Formula	Space group	System	Functional	Remark	Barrier to splitting adsorbed NH3 by a learned potential, which relaxed the structures [eV]	Transition-state energy for splitting NH3 by a learned potential, which relaxed the structures [eV]	Energy of NH3's fragments side by side by a learned potential, which relaxed the structures [eV]
HfNbO4	P21/c	(21-1) surface	PET-MAD, on structures that it relaxed and DFT didn't	on (21−1), N next to Hf, H to O	0.52	-0.79	-0.90